[r²SCAN with HSE06 band edges] orthorhombic AgCu₂PS₄ (space group No. 31), interstitial S: zero-phonon line for hole capture in charge state -2 = 1.77 eV, reorganisation energy λ for hole capture by a centre of charge -2 = 0.21 eV, mean phonon energy of the q → q + 1 hole-capture transition with q = -2 = 29 meV, lower bound on the Huang–Rhys factor S for hole capture in charge state -2 = 7.1, classical hole capture barrier (q = -2) = 2.98 eV, free-to-bound emission peak (radiative hole capture, initial q = -2) = 1.56 eV
[r²SCAN+rVV10] a-Ga₃₀Si₁₁Te₅₉ (at.%) (remark: a learned potential made the glass): constant-volume specific heat (harmonic approximation, 500 K) = 0.246 J/g·K, constant-volume specific heat (harmonic approximation, 600 K) = 0.248 J/g·K
[DFT-HSE06] cubic Li₃Sb, shear strain of +3.6% between the [110] and [001] directions: lowest zone-center optical phonon frequency (negative if imaginary) = 150.6 cm^-1
[DFT-r2SCAN] tetragonal Y₂AgZn₃Al₄ (space group No. 115): bulk elastic modulus = 86 GPa
[DFT-r2SCAN] monoclinic ordered Mg₀.₄Cd₀.₄Hg₀.₂Te (space group No. 5): length of lattice vector a = 14.55 angstrom, unit-cell edge length b = 6.523 angstrom, cell parameter along the c axis = 10.30 angstrom
[DFT-r2SCAN] MoRh2Al5 (space group Cm): volume = 14.5 Å^3/atom
[DFT-r2SCAN] Au5Cu (space group P-62m): volume = 16.7 Å^3/atom
[DFT-r2SCAN] monoclinic Ca₂Cu₂Zn (space group No. 15): ε2^inter(0.5 eV) = 120, ε2^inter(0.75 eV) = 65, ε2^inter(1 eV) = 41, ε2^inter(1.25 eV) = 25, ε2^inter(1.5 eV) = 15, ε2^inter(2 eV) = 9.9